{"formula": "Al2TeS2", "sg": "I4_1md, #109", "xc": "r2SCAN+rVV10", "lowest optical phonon frequency ω_opt(Γ) [1/cm]": 62, "wavenumber of the highest vibrational mode at the Brillouin zone center with TO–LO splitting [1/cm]": 503, "average frequency ω_avg of the polar lattice vibrations [1/cm]": 162}